Simulation summary

Rb3K2NaBr6 in C2/m by r2SCAN+rVV10 -> electron density of states mass 0.38 m_e, effective density of conduction states at 300 K 5.8e+18 per cm³, distance to the next conduction band 1.93 eV, hole mass 3.3 m_e, hole density of states mass 4.9 m_e, effective density of valence states at 300 K 2.7e+20 per cm³